DFT results

crystal; space group; case; functional; remark; result
elpasolite VNaRb₂F₆; -; neutral fluorine vacancy, 30-atom supercell, referenced to the pure elements; DFT-r2SCAN; doubtful: it includes the strain energy of another functional's geometry; energy of formation 5.35 eV
IrNdGe; #62; -; DFT-r2SCAN; -; "electron–phonon mass-enhancement parameter λ 0.63; percentage of the electron-phonon coupling constant λ from the three lowest branches 23 %; critical temperature for superconductivity with the 4f electrons treated as nonmagnetic 2.0 K; SC transition temperature including gap anisotropy in the absence of 4f moments 2.1 K; McMillan T_c neglecting 4f magnetic moments 2.2 K; superconducting transition temperature from the Allen–Dynes equation without 4f moments 2.3 K"
TiNbAuAl; Pmmm; -; DFT-r2SCAN; -; "ε_2^inter(3 eV) 14; ε_2^inter(5 eV) 7.5"
NbMg₄CaO₆; #12; -; DFT-r2SCAN; -; "average distance from Mg to its 6 nearest neighbors 2.148 Å; average distance from Ca to its 6 nearest neighbors 2.336 Å"
tetragonal scheelite VBiO₄; #88; -; DFT-r2SCAN; -; "percentage change in lattice constant a for a volume change of 1% 0.27; Δc/c_0 in percent at a ΔV/V_0 of 1% 0.45"
Pt₂MgSi₂; #63; -; r²SCAN-L; -; DOS near E_F (about ±0.4 eV) 0.260 states/eV per atom
FrZnCmTe3; Cmcm; -; r²SCAN+rVV10; -; "Te 5s-band center vs. VBM (occupied states) -10.46 eV; tellurium 5p occupation number per atom 4.8; Te 5p-band center vs. VBM (occupied states) -1.78 eV"
GaLa₃N; #74; -; r²SCAN+rVV10; -; ρλ product along the least favorable axis 22.7 ×10⁻¹⁶ Ω m²
yttrium fluoride (001) (β-YF3 type) with a zirconium(0001) overlayer; -; -; r²SCAN+rVV10; this method failed a lab check: a work of adhesion's change between two substrates; "interface separation energy 1.26 J/m^2; work of adhesion W_ad (at most 2γ_metal) 1.26 J/m^2; contact angle (CA) 111 deg"
In₄Mg₂CaBa; #166; -; DFT-r2SCAN; -; "magnitude of the Ca quadrupole coupling constant 0.933 MHz; highest NQR transition frequency for Ca 0.200 MHz; principal component of the electric field gradient at the magnesium site 1.50 ×10²¹ V/m²; η_Q(Mg) 0.00; magnitude of the Mg quadrupole coupling constant 7.21 MHz; highest NQR transition frequency for Mg 2.16 MHz"
Sn₄CdS₅; #79; -; SevenNet-l3i5 (machine-learned potential); -; frequency of the lowest Γ-point optical mode (negative values denote imaginary frequencies) 37.95 cm-1
UCuAsN; P4/nmm; -; DFT-r2SCAN; -; "average Bader charge of U 2.16 e; average Bader charge of Cu 0.17 e; average Bader charge of As -0.88 e; average Bader charge of N -1.45 e"
Sr₃Ge₂O₇; #139; temp. 300 K; DFT-r2SCAN; -; "wavenumber below which vibrational modes carry 50% of the heat current 77 cm-1; wavenumber below which vibrational modes carry 90% of the heat current 300 cm-1"
Na₉Be₃B₁₁O₂₄; #146; -; DFT-HSE06; -; calculated energy gap 4.85 eV
IrLa₆I₁₀; #2; -; r²SCAN+rVV10; -; "average Bader charge of La 1.61 e; average Bader charge of Ir -2.75 e; average Bader charge of I -0.69 e"
Ta₇AlN₈; #225; -; DFT-r2SCAN; -; "first-neighbor distance r(Al–N) 1.99 Å; first-neighbor distance r(Ta–N) 2.18 Å"